DFT results

Compound; Symmetry; Theory; Result
BaMg4Ga; Pmma; r²SCAN; "shortest Mg–Ga distance 2.71 Å; shortest Ba–Ga distance 3.38 Å"
IrTmGe; Pnma; r²SCAN; "shortest Ir–Ge distance 2.53 Å; shortest Tm–Ge distance 2.92 Å"
K2BrF8; C2/m; r²SCAN; "shortest Br–F distance 1.86 Å; minimum F–F interatomic distance 1.98 Å; shortest K–F distance 2.60 Å"
MgTeO4; Cmmm; r²SCAN; "shortest Te–O distance 1.85 Å; shortest Mg–O distance 2.02 Å"
CrGaF3; P-1; r²SCAN+U+rVV10; "shortest Cr–F distance 1.95 Å; shortest Ga–F distance 2.00 Å"
CuCaSrF6; P-31c; r²SCAN; "shortest Cu–F distance 2.03 Å; shortest Ca–F distance 2.25 Å; shortest Sr–F distance 2.44 Å"
U2K3RbTe6; C2/m; r²SCAN+rVV10; "shortest U–Te distance 3.08 Å; shortest K–Te distance 3.36 Å; shortest Rb–Te distance 3.46 Å"
In3Ir2MgCa2; Cm; r²SCAN; "shortest Mg–Ir distance 2.72 Å; shortest Ir–In distance 2.74 Å; shortest Ca–Ir distance 2.97 Å"